Calculated properties

r²SCAN+rVV10 gives rock-salt SrS [Fm-3m] a conventional cell volume (Z = 4) of 217.8 Å³.
PET-OMat-S (machine-learned potential) gives hexagonal tripotassium arsenide [P63/mmc] a conventional cell volume (8 atoms) of 309.7 Å³.